Computed values

r²SCAN run on Hf-Zr-Zn compound HfZr4Zn5 in P4/mmm, #123, -1.6% [100] uniaxial strain finished: N(E) within ~0.2 eV of EF = 0.254 states/eV per atom, E(ε) − E(0) = 1.062 meV/atom, uniaxial stress (tension positive) = -1.219 GPa
HSE run on YAgCuSi2 (yttrium silver copper silicide) in I-4m2, #119 finished: N(E) within ~0.2 eV of EF = 0.167 states/eV per atom, GH = 69.44 GPa, E_Hill = 171.9 GPa, c11 = 184.3 GPa, c12 = 63.90 GPa, c13 = 71.65 GPa
LDA (VWN) run on η-Sn4Au in Ccce, #68, -1.6% [001] uniaxial strain finished: N(E) within ~0.2 eV of EF = 0.465 states/eV per atom
HSE12 run on CaLaPd2Si4 in Amm2 finished: N(E) within ~0.2 eV of EF = 0.272 states/eV per atom
DFT-LDA run on Pb2RuTaO6 in P4/mmm (remark: doubtful: the smearing may have much effect on the result) finished: N(E) within ~0.2 eV of EF = 0.460 states/eV per atom, largest local magnetic moment (spin contribution) = 0.001 Bohr magnetons
r²SCAN+D3(BJ)-ATM+SOC run on La-Pd-Cu-Zn compound LaPdCuZn in R3m, #160 finished: N(E) within ~0.2 eV of EF = 0.573 states/eV per atom, average band velocity magnitude at EF = 5.143 10⁵ m/s
HSEsol run on Sc-Ni-Ga compound ScNi4Ga in Cmmm, #65 finished: N(E) within ~0.2 eV of EF = 0.349 states/eV per atom
optB88-vdW run on W3Si4 (tungsten silicide) in I4/mmm, #139, +2.25% shear, axes [110] and [001] finished: N(E) within ~0.2 eV of EF = 0.181 states/eV per atom
GGA-PBEsol run on Mo-Cr-Mn compound Mo4CrMn3 in P4/mmm, #123, biaxially strained by +2% in the (001) plane finished: N(E) within ~0.2 eV of EF = 1.315 states/eV per atom, spin polarization near EF = 36.96 %, largest local magnetic moment (spin contribution) = 0.762 Bohr magnetons, E(ε) − E(0) = 11.09 meV/atom, mean in-plane stress σ∥ (positive = tensile) = 6.047 GPa
r²SCAN run on Hf2AlO (hafnium aluminum oxide) in P6_3/mmc, #194 finished: N(E) within ~0.2 eV of EF = 0.459 states/eV per atom
r²SCAN run on SrPtSb in P63/mmc finished: N(E) within ~0.2 eV of EF = 0.695 states/eV per atom, ħω_p (directional average) = 4.658 eV, in-plane Drude plasma frequency = 5.582 eV, Drude ħω_p (c-axis component) = 1.670 eV, orientationally averaged ρλ figure of merit = 15.63 10⁻¹⁶ Ω m², ρλ figure of merit for basal-plane transport = 11.39 10⁻¹⁶ Ω m²
r²SCAN run on Zr2VN2 (zirconium vanadium nitride) in C2/m, #12, (110) facet, 16.4 Å thin film finished: N(E) within ~0.2 eV of EF = 0.492 states/eV per atom
HSE run on Hf5Te4 in I4/m, (110) surface, 15.0 Å film finished: N(E) within ~0.2 eV of EF = 0.410 states/eV per atom
WC run on TaReSi (tantalum rhenium silicide) in P-62m, #189 finished: N(E) within ~0.2 eV of EF = 0.666 states/eV per atom
rSCAN run on HfFeAl5 in P4/mmm, -1.2% biaxial strain in the (110) plane (remark: doubtful: the average over energy may be far from the value at the Fermi level itself, and can even change the other way) finished: N(E) within ~0.2 eV of EF = 0.362 states/eV per atom
r²SCAN run on FeCaSrRaS6 in F-43m, #216 finished: N(E) within ~0.2 eV of EF = 0.474 states/eV per atom, spin polarization near EF = -27.51 %, largest local magnetic moment (spin contribution) = 2.634 Bohr magnetons
HSE run on Sr-Pt-Cu compound Sr2PtCu in P6_3/mmc, #194, biaxially strained by +1.5% in the (0001) plane finished: N(E) within ~0.2 eV of EF = 0.630 states/eV per atom, E(ε) − E(0) = 3.303 meV/atom, mean in-plane stress σ∥ (positive = tensile) = 1.195 GPa
GGA-PBEsol run on Mn4S3Se in P3m1, #156 finished: N(E) within ~0.2 eV of EF = 0.481 states/eV per atom, spin polarization near EF = -52.67 %, largest local magnetic moment (spin contribution) = 4.314 Bohr magnetons
DFT-LDA run on Mn6CN2 in P-31m, #162, at 10 GPa (remark: doubtful: it relaxed to a cell whose proportions differ from the given one's by over 8%) finished: N(E) within ~0.2 eV of EF = 1.057 states/eV per atom, largest local magnetic moment (spin contribution) = 0.000 Bohr magnetons
GGA-PBEsol run on Cd4SSe3 in Pmmm, #47, cell parameters taken from Sn4SSe3 finished: N(E) within ~0.2 eV of EF = 0.352 states/eV per atom
r²SCAN run on Mn2AgAl3 in P4/mmm, -4.5% uniaxial strain along [001] finished: N(E) within ~0.2 eV of EF = 0.331 states/eV per atom, spin polarization near EF = -8.81 %, largest local magnetic moment (spin contribution) = 3.049 Bohr magnetons
GGA-PBEsol run on Ba-Cu-Zn compound Ba4CuZn in P4/mmm, #123 finished: N(E) within ~0.2 eV of EF = 1.098 states/eV per atom, GH = 10.59 GPa, E_Hill = 26.19 GPa, c11 = 38.47 GPa, c12 = 8.36 GPa, c13 = 7.71 GPa
OFR2 run on ZrNi2Si2 in P4/nmm finished: N(E) within ~0.2 eV of EF = 0.429 states/eV per atom
GGA-PBEsol run on Fe-Ni compound Fe3Ni5 in R-3m, #166, biaxially strained by +0.8% in the (0001) plane finished: N(E) within ~0.2 eV of EF = 0.897 states/eV per atom, spin polarization near EF = -53.50 %, largest local magnetic moment (spin contribution) = 2.517 Bohr magnetons, E(ε) − E(0) = 1.864 meV/atom, mean in-plane stress σ∥ (positive = tensile) = 3.530 GPa